When InAlSnCl6 in Pna2_1 is calculated with a learned potential, harmonic, on a structure that the potential relaxed and DFT didn't, the upper-to-lower edge frequency ratio of the lowest phonon band gap (machine-learning potential, 1 if no gap) is 1.08, the zero-point energy from a machine-learned potential is 29.3 meV/atom and the vibrational entropy at 298 K from a machine-learning potential is 369.0 J/(mol K). We ran a learned potential, harmonic, on a structure that the potential relaxed and DFT didn't on Lu5ScGa10O24 in I-4c2 and found that its upper-to-lower edge frequency ratio of the lowest phonon band gap (machine-learning potential, 1 if no gap) is 1.01, its zero-point energy from a machine-learned potential is 69.9 meV/atom and its vibrational entropy at 298 K from a machine-learning potential is 732 J/(mol K).